Calculated properties

InAlSb2 (P-4m2), temperature: 300 by r2SCAN+rVV10 => lattice thermal conductivity along the c axis at 300 K (BTE, r2SCAN) 13.17 W/(m·K)